Computed values

[DFT-r2SCAN] CuZn/ZnO(000-1) metal-semiconductor junction: interfacial energy per unit area (γ_int) = 1.10 J m⁻²
[r2SCAN+rVV10] cubic LaS(100)/tetragonal AgLaOS(102) (remark: this method failed a lab check: work of separation): work of separation per unit area = 1.20 J m⁻²